Task: estimate the r²SCAN result for tetragonal VPd$_{6}$Zn (P4/mmm).
Answer: states at the Fermi level 0.59 per eV per atom

Task: estimate the r²SCAN+rVV10 result for Tl2PbHfS4 (C2/c) (at 300 K).
Answer: lattice thermal conductivity 0.97 W/(m K), isotopically pure lattice thermal conductivity 0.97 W/(m K), lattice thermal conductivity in 100 nm grains 0.79 W/(m K), lattice thermal diffusivity 0.62 mm²/s, isochoric heat capacity 1.56 MJ/(m³ K) and heat capacity weighted anharmonic linewidth percent of frequency 5.3